Simulation summary

Within HSE, RuCuCs2Cl6 in P-3m1, No. 164 is found to have a size of the largest magnetic moment inside any ruthenium atomic sphere of 0.71 μB and a size of the largest magnetic moment inside any copper atomic sphere of 0.11 μB.

kaliochalcite (Cu2KH3S2O10) was studied in HSE, where its size of the largest magnetic moment inside any copper atomic sphere equals 0.79 μB.